First-principles data

[r2SCAN] BaCu(CO3)F2 (space group No. 57), neutral Ba vacancy, Ba-rich growth conditions: formation energy before relaxation = 10.81 eV, change in total magnetization = 2 μ_B
[r2SCAN] MnPdGe (space group No. 189), neutral Mn vacancy, Mn-rich growth conditions: formation energy before relaxation = 1.28 eV, change in total magnetization = -2.7 μ_B
[r2SCAN] Nb4N5 (space group I4/m), neutral N vacancy, site 8h at 0.19 0.59 0, N-rich: formation energy before relaxation = 2.76 eV, change in total magnetization = 0.0 μ_B
[r2SCAN+rVV10] Ca3In2As4 (space group No. 58), neutral As vacancy, 4g (0.26, 0.57, 0), arsenic-rich growth: formation energy before relaxation = 2.75 eV, change in total magnetization = 1 μ_B
[r2SCAN] CaLu2O4 (space group No. 62), neutral Ca vacancy, Ca-rich growth conditions: formation energy before relaxation = 10.03 eV, change in total magnetization = 0.0 μ_B
[r2SCAN+rVV10] K3Dy2YTe6 (space group No. 12), neutral Dy vacancy, Dy-rich growth conditions: formation energy before relaxation = 7.69 eV
[r2SCAN] LaCuW2O8 (space group No. 2), neutral Cu vacancy, Cu-rich growth conditions: formation energy before relaxation = 0.18 eV
[r2SCAN] half-Heusler NbIrSn, neutral Ir vacancy, Ir-rich growth conditions: formation energy before relaxation = 4.80 eV
[r2SCAN] NbO-type WN, neutral W vacancy, W-rich growth conditions: formation energy before relaxation = 5.03 eV, change in total magnetization = 0.0 μ_B
[r2SCAN+rVV10] zero-dimensional perovskite Cs4PbBr6 (space group No. 167), neutral Br vacancy, Br-rich growth conditions: formation energy before relaxation = 3.61 eV, change in total magnetization = 1 μ_B
[r2SCAN] ScCuSi (space group P-62m), neutral Si vacancy, site 1a at 0 0 0, Si-rich: formation energy before relaxation = 2.85 eV, change in total magnetization = 0.0 μ_B
[r2SCAN+rVV10] C8H12O4 (space group No. 2), neutral H vacancy, Wyckoff position 2i (0.29, 0.82, 0.54), H-rich limit: formation energy before relaxation = 2.26 eV, change in total magnetization = 1 μ_B